Ca4Ga3Mg (No. 123) was studied in r2SCAN meta-GGA (remark: metallic, and in good metals electrons carry most of the heat), where its bulk over shear modulus equals 1.47, its longitudinal sound speed equals 4.70 km/s, its transverse sound speed equals 2.81 km/s, its mean sound speed equals 3.11 km/s, its Debye temperature equals 315 K and its minimum lattice thermal conductivity equals 0.66 W/(m K).
Within r2SCAN meta-GGA, InO12Ru2Sr6 (No. 12) is found to have a mean Bader charge (Sr) of 1.60 e, a mean Bader charge (In) of 1.96 e, a mean Bader charge (Ru) of 1.97 e and a mean Bader charge (O) of -1.29 e.